Sr3Sn2O7 (space group Cmcm) by DFT-r2SCAN => average electronic dielectric constant 3.76
MgHgTe2 (space group P3m1) by r2SCAN+rVV10 and r2SCAN => average electronic dielectric constant 8.17